Computed values

Crystal & Symmetry & System & Theory & Result & observed \\
\hline
ScZrRuFe & F-43m, #216 & -1.5% (001) biaxial strain & DFT-r2SCAN & lowest zone-centre optic mode frequency (negative when imaginary) 191.2 cm-1 & - \\
Cs3KRb2Au3Cl3 & Cm, #8 & - & DFT-r2SCAN & lowest zone-centre optic mode frequency (negative when imaginary) 29.15 cm-1; average high-frequency dielectric constant 2.974; long-wavelength index of refraction (isotropic average) 1.724 & - \\
Ba2SmZrO6 & C2/m, #12 & - & DFT-PBEsol & lowest zone-centre optic mode frequency (negative when imaginary) 51.78 cm-1 & - \\
Pb5S2Se2Te & R3m & -2% uniaxial strain along [0001] & DFT-PBEsol & lowest zone-centre optic mode frequency (negative when imaginary) 31.28 cm-1 & - \\
LiCa2NTe & P4/mmm & - & PET-MAD-S 1.6+D3(BJ) (machine-learned potential) & lowest zone-centre optic mode frequency (negative when imaginary) 112.3 cm-1 & - \\
ZnAlAsS & R3m, #160 & - & DFT-PBEsol & lowest zone-centre optic mode frequency (negative when imaginary) 68.76 cm-1 & - \\
Cu2CdSnS2Se2 & C2, #5 & (001) biaxial strain, ε_∥ = +1.5%, ε_⊥ = 0 & DFT-r2SCAN & lowest zone-centre optic mode frequency (negative when imaginary) 56.34 cm-1 & - \\
HfSn3O8 & P-4m2, #115 & uniaxial strain ε = -1.5% along [001] & DFT-PBEsol & lowest zone-centre optic mode frequency (negative when imaginary) 42.78 cm-1; average high-frequency dielectric constant 4.182; long-wavelength index of refraction (isotropic average) 2.045; optical birefringence (extraordinary minus ordinary) 0.018 & - \\
CoNi2 & I4/mmm, #139 & - & DFT-r2SCAN & lowest zone-centre optic mode frequency (negative when imaginary) 184.1 cm-1 & - \\
CsHBrI & Pm, #6 & - & DFT-r2SCAN & lowest zone-centre optic mode frequency (negative when imaginary) 27.06 cm-1; average high-frequency dielectric constant 2.645; long-wavelength index of refraction (isotropic average) 1.626 & - \\
Ga3BP4 & P-4m2, #115 & - & DFT-r2SCAN & lowest zone-centre optic mode frequency (negative when imaginary) 95.12 cm-1; lattice thermal conductivity at 300 K, averaged over x, y and z 37.64 W/m-K; phonon thermal conductivity κ_ph in the plane normal to c at 300 K 40.29 W/m-K; c-axis lattice thermal conductivity at 300 K 32.35 W/m-K; average κ_L at 300 K (isotopically pure) 39.77 W/m-K & - \\
GaB3N4 & Pm, #6 & - & DFT-r2SCAN & lowest zone-centre optic mode frequency (negative when imaginary) 205.2 cm-1 & - \\
Pd3Ga & Pm-3m, #221 & - & DFT-HSE06 & lowest zone-centre optic mode frequency (negative when imaginary) 103.4 cm-1 & - \\
MnNi7 & Fm-3m & -2.25% biaxial strain in the (001) plane, other dimensions held & DFT-PBEsol & lowest zone-centre optic mode frequency (negative when imaginary) 150.6 cm-1 & - \\
CaCuTeF & P4/nmm, #129 & +0.75% (001) biaxial strain & PBEsol+SOC & lowest zone-centre optic mode frequency (negative when imaginary) 34.84 cm-1 & - \\
Bi2Se3 & P2_1/m, #11 & -4.5% (100) biaxial strain & DFT-r2SCAN & lowest zone-centre optic mode frequency (negative when imaginary) 39.21 cm-1; average high-frequency dielectric constant 12.75; long-wavelength index of refraction (isotropic average) 3.570 & unstrained Bi2Se3 (phase not stated): electronic permittivity = 29 (in the basal plane, 15 K, infrared reflectance) \\
LuScAs2O8 & I-4m2, #119 & - & DFT-r2SCAN & lowest zone-centre optic mode frequency (negative when imaginary) 91.58 cm-1; average high-frequency dielectric constant 3.643; long-wavelength index of refraction (isotropic average) 1.909; optical birefringence (extraordinary minus ordinary) 0.137 & - \\
ScAlN2 & P4mm & - & DFT-r2SCAN & lowest zone-centre optic mode frequency (negative when imaginary) 126.3 cm-1 & - \\
IrPt3Rh4 & R-3m, #166 & at 1.5 GPa & DFT-PBEsol & lowest zone-centre optic mode frequency (negative when imaginary) 106.6 cm-1 & - \\
Ni5Ag & Cmmm & - & PET-OMat-S (machine-learned potential) & lowest zone-centre optic mode frequency (negative when imaginary) 131.1 cm-1 & - \\
Fe4TiSi3 & P4/mmm, #123 & - & HISS & lowest zone-centre optic mode frequency (negative when imaginary) 236.0 cm-1 & - \\
SrNiAgZn & R3m, #160 & - & MACE-MPA-0 (machine-learned potential) & lowest zone-centre optic mode frequency (negative when imaginary) 66.71 cm-1 & - \\
RbNaMg2P2 & P4mm, #99 & - & DFT-PBEsol & lowest zone-centre optic mode frequency (negative when imaginary) 86.44 cm-1 & - \\
B6P2AsSb3 & P3m1, #156 & (10-10) biaxial strain, ε_∥ = -2.4%, ε_⊥ = 0 & PET-MAD-S 1.6 (machine-learned potential) & lowest zone-centre optic mode frequency (negative when imaginary) 64.92 cm-1 & - \\
CdPtPd2 & P4/mmm, #123 & - & PET-OMat-S (machine-learned potential) & lowest zone-centre optic mode frequency (negative when imaginary) 108.9 cm-1 & - \\
Hf3InN & Pm-3m & - & vdW-DF-cx & lowest zone-centre optic mode frequency (negative when imaginary) 93.35 cm-1 & - \\
FePt2Cd & P4/mmm, #123 & - & SOGGA & lowest zone-centre optic mode frequency (negative when imaginary) 85.21 cm-1 & - \\
K2NaInI4 & P2/m, #10 & uniaxial strain ε = +1.5% along [010] & DFT-PBEsol & lowest zone-centre optic mode frequency (negative when imaginary) 24.93 cm-1; average high-frequency dielectric constant 3.828; long-wavelength index of refraction (isotropic average) 1.956 & - \\
L12 Pt3In & Pm-3m, #221 & uniaxial strain ε = +1.2% along [001] & DFT-PBEsol & lowest zone-centre optic mode frequency (negative when imaginary) 101.1 cm-1 & - \\
Hf3TiRh4As4 & P-43m, #215 & - & DFT-HSE06 & lowest zone-centre optic mode frequency (negative when imaginary) 115.8 cm-1 & - \\
Mg2Zn2SeTe3 & P-4m2, #115 & in the Cd2Zn2SeTe3 lattice & DFT-HSE06 & lowest zone-centre optic mode frequency (negative when imaginary) 45.83 cm-1 & - \\
Ga2Al4P3As3 & P-4m2 & - & PET-MAD-S 1.6+D3(BJ) (machine-learned potential) & lowest zone-centre optic mode frequency (negative when imaginary) 65.88 cm-1; lattice thermal conductivity at 300 K, averaged over x, y and z 37.13 W/m-K; phonon thermal conductivity κ_ph in the plane normal to c at 300 K 43.42 W/m-K; c-axis lattice thermal conductivity at 300 K 24.57 W/m-K; average κ_L at 300 K (isotopically pure) 37.70 W/m-K & - \\